Computed values

[r2SCAN, for one domain at 0 K] Zn16Zr15TiN32 (P3m1): magnitude of the longitudinal piezoelectric coefficient d_33 along c = 1.6 pC/N
[r2SCAN, for one domain at 0 K] chalcopyrite BeSiN2 (I-42d): magnitude of the longitudinal piezoelectric coefficient d_33 along c = 0.0 pC/N
[PBEsol, for one domain at 0 K] LiYMgWN4 (Pc): magnitude of the longitudinal piezoelectric coefficient d_33 along c = 54.8 pC/N